Calculated properties

formula; space group; system; theory; remark; maximum PF/τ at 300 K [×10¹⁰ W/(m K² s)]; maximum PF/τ at 600 K [×10¹⁰ W/(m K² s)]; maximum PF/τ at 900 K [×10¹⁰ W/(m K² s)]
CaF6Ni; R-3, #148; p-type carriers; r2SCAN+U + spin-orbit coupling; The holes are so heavy that they may hop rather than move in bands, which the calculation assumes; 23; 24; 21
CaP2N4; Cc; holes; r2SCAN + spin-orbit coupling; -; 15; 31; 38